Calculated properties

## Ta2NiZn2O8 (C2/c, No. 15)
hybrid DFT (HSE06) results
sizes of the largest moments within atomic spheres (Ni): 1.73 μB

## farringtonite-type MgCo2P2O8
hybrid DFT (HSE06) results
sizes of the largest moments within atomic spheres (Co): 2.57 μB